Simulation summary

Formula  Symmetry  Method  Result
ThCuFrTe3  Cmcm  r²SCAN+rVV10  Cu 3d orbital occupancy per atom 9.8; mean energy of the filled copper 3d states measured from the valence band edge -1.84 eV; Th 6d orbital occupancy per atom 2.5; Th 5f orbital occupancy per atom 0.6; mean energy of the filled thorium 5f states measured from the valence band edge -1.18 eV; Te 5s orbital occupancy per atom 1.7
NiCr2V3P6O24  P1  r²SCAN+U  Ni 3d orbital occupancy per atom 8.2; mean energy of the filled nickel 3d states measured from the valence band edge -3.19 eV; Cr 3d orbital occupancy per atom 4.0; mean energy of the filled chromium 3d states measured from the valence band edge -4.08 eV; V 3d orbital occupancy per atom 3.0; mean energy of the filled vanadium 3d states measured from the valence band edge -3.12 eV
Tl3Rb3As2  Cmcm  r²SCAN+rVV10  Rb 4p orbital occupancy per atom 6.0; rubidium 4p band centre (filled states only, Fermi level at zero) -12.36 eV; Tl 6s orbital occupancy per atom 1.7; thallium 6s band centre (filled states only, Fermi level at zero) -5.92 eV; Tl 6p orbital occupancy per atom 1.7; As 4s orbital occupancy per atom 1.6
MgSnB2O6  R-3  DFT-r2SCAN  Sn 5s orbital occupancy per atom 0.7; mean energy of the filled tin 5s states measured from the valence band edge -7.00 eV; Sn 5p orbital occupancy per atom 0.9; mean energy of the filled tin 5p states measured from the valence band edge -4.55 eV; B 2p orbital occupancy per atom 1.0; mean energy of the filled boron 2p states measured from the valence band edge -4.36 eV
Ir2NiV  R-3m  DFT-r2SCAN  V 3d orbital occupancy per atom 3.9; vanadium 3d band centre (filled states only, Fermi level at zero) -2.68 eV; Ni 3d orbital occupancy per atom 8.8; nickel 3d band centre (filled states only, Fermi level at zero) -2.09 eV; Ir 5d orbital occupancy per atom 7.9; iridium 5d band centre (filled states only, Fermi level at zero) -3.96 eV
Ag4RbBr7  Immm  r²SCAN+rVV10  Rb 4p orbital occupancy per atom 6.0; rubidium 4p band centre (filled states only, Fermi level at zero) -9.92 eV; Ag 4d orbital occupancy per atom 9.8; silver 4d band centre (filled states only, Fermi level at zero) -3.14 eV; Br 4p orbital occupancy per atom 5.5; bromine 4p band centre (filled states only, Fermi level at zero) -2.41 eV
Sn7Cu2La6  C2/m  DFT-r2SCAN  La 5d orbital occupancy per atom 2.2; lanthanum 5d band centre (filled states only, Fermi level at zero) -1.94 eV; La 4f orbital occupancy per atom 0.1; lanthanum 4f band centre (filled states only, Fermi level at zero) -1.49 eV; Cu 3d orbital occupancy per atom 9.7; copper 3d band centre (filled states only, Fermi level at zero) -3.24 eV
PdAsS  P213  DFT-r2SCAN  Pd 4d orbital occupancy per atom 9.0; palladium 4d band centre (filled states only, Fermi level at zero) -3.76 eV; As 4s orbital occupancy per atom 1.8; arsenic 4s band centre (filled states only, Fermi level at zero) -11.14 eV; As 4p orbital occupancy per atom 3.1; arsenic 4p band centre (filled states only, Fermi level at zero) -4.21 eV
FeBPO6H2  P3221  r²SCAN+U  P 3p orbital occupancy per atom 1.1; mean energy of the filled phosphorus 3p states measured from the valence band edge -7.49 eV; O 2p orbital occupancy per atom 5.0; mean energy of the filled oxygen 2p states measured from the valence band edge -5.27 eV
ZrPd6Ag  P4/mmm  DFT-r2SCAN  Zr 4d orbital occupancy per atom 2.7; zirconium 4d band centre (filled states only, Fermi level at zero) -3.04 eV; Pd 4d orbital occupancy per atom 9.3; palladium 4d band centre (filled states only, Fermi level at zero) -2.58 eV; Ag 4d orbital occupancy per atom 9.8; silver 4d band centre (filled states only, Fermi level at zero) -4.19 eV
ScTl3Sb2Se6  C2/m  r²SCAN+rVV10  Tl 6s orbital occupancy per atom 1.9; mean energy of the filled thallium 6s states measured from the valence band edge -4.93 eV; Tl 6p orbital occupancy per atom 1.0; Sc 3d orbital occupancy per atom 1.6; Sb 5s orbital occupancy per atom 1.9; mean energy of the filled antimony 5s states measured from the valence band edge -8.32 eV
Mo3NbTa4  Pmmm  DFT-r2SCAN  Ta 5d orbital occupancy per atom 3.9; tantalum 5d band centre (filled states only, Fermi level at zero) -1.95 eV; Nb 4d orbital occupancy per atom 4.3; niobium 4d band centre (filled states only, Fermi level at zero) -1.80 eV; Mo 4d orbital occupancy per atom 5.3; molybdenum 4d band centre (filled states only, Fermi level at zero) -1.95 eV
Zn2Rh3Ru  P4/mmm  DFT-r2SCAN  Ru 4d orbital occupancy per atom 7.1; ruthenium 4d band centre (filled states only, Fermi level at zero) -3.13 eV; Rh 4d orbital occupancy per atom 8.5; rhodium 4d band centre (filled states only, Fermi level at zero) -2.60 eV; Zn 3d orbital occupancy per atom 10; zinc 3d band centre (filled states only, Fermi level at zero) -7.12 eV
K3Y3PuS8  R-3m  r²SCAN+rVV10  S 3p orbital occupancy per atom 4.8; mean energy of the filled sulfur 3p states measured from the valence band edge -1.78 eV
Sn7Ca  Fm-3m  DFT-r2SCAN  Sn 5s orbital occupancy per atom 1.7; tin 5s band centre (filled states only, Fermi level at zero) -6.68 eV; Sn 5p orbital occupancy per atom 2.4; tin 5p band centre (filled states only, Fermi level at zero) -3.18 eV
Co3Fe4  R-3m  DFT-r2SCAN  Fe 3d orbital occupancy per atom 6.7; iron 3d band centre (filled states only, Fermi level at zero) -2.83 eV; Co 3d orbital occupancy per atom 7.7; cobalt 3d band centre (filled states only, Fermi level at zero) -3.16 eV
AgIrMg2  P4/mmm  DFT-r2SCAN  Ir 5d orbital occupancy per atom 8.7; iridium 5d band centre (filled states only, Fermi level at zero) -2.13 eV; Ag 4d orbital occupancy per atom 9.9; silver 4d band centre (filled states only, Fermi level at zero) -5.28 eV
PtRh2Mo  Ama2  DFT-r2SCAN  Mo 4d orbital occupancy per atom 5.1; molybdenum 4d band centre (filled states only, Fermi level at zero) -3.46 eV; Rh 4d orbital occupancy per atom 8.2; rhodium 4d band centre (filled states only, Fermi level at zero) -3.29 eV; Pt 5d orbital occupancy per atom 8.8; platinum 5d band centre (filled states only, Fermi level at zero) -4.42 eV
In2FeLa6  P-62m  DFT-r2SCAN  La 5d orbital occupancy per atom 2.2; lanthanum 5d band centre (filled states only, Fermi level at zero) -1.21 eV; La 4f orbital occupancy per atom 0.1; lanthanum 4f band centre (filled states only, Fermi level at zero) -0.80 eV; Fe 3d orbital occupancy per atom 6.6; iron 3d band centre (filled states only, Fermi level at zero) -2.53 eV
Pd2Sc7Se2  Imm2  DFT-r2SCAN  Sc 3d orbital occupancy per atom 1.8; scandium 3d band centre (filled states only, Fermi level at zero) -1.73 eV; Pd 4d orbital occupancy per atom 9.2; palladium 4d band centre (filled states only, Fermi level at zero) -3.92 eV; Se 4p orbital occupancy per atom 4.8; selenium 4p band centre (filled states only, Fermi level at zero) -4.95 eV
CsReC3N3  Fm-3m  DFT-r2SCAN  N 2p orbital occupancy per atom 3.8; nitrogen 2p band centre (filled states only, Fermi level at zero) -6.12 eV
NbTi2Sb2  Cmc21  DFT-r2SCAN  Sb 5p orbital occupancy per atom 3.7; antimony 5p band centre (filled states only, Fermi level at zero) -3.63 eV
CuHgNiF6  P42nm  r²SCAN+U  Cu 3d orbital occupancy per atom 9.1; mean energy of the filled copper 3d states measured from the valence band edge -3.17 eV; Hg 5d orbital occupancy per atom 9.9; mean energy of the filled mercury 5d states measured from the valence band edge -4.14 eV; Ni 3d orbital occupancy per atom 8.1; mean energy of the filled nickel 3d states measured from the valence band edge -2.03 eV
wurtzite-stannite HgCu2SiS4  -  DFT-r2SCAN  Cu 3d orbital occupancy per atom 9.8; mean energy of the filled copper 3d states measured from the valence band edge -1.72 eV; Hg 5d orbital occupancy per atom 10; mean energy of the filled mercury 5d states measured from the valence band edge -7.34 eV; Si 3p orbital occupancy per atom 2.2; S 3p orbital occupancy per atom 4.8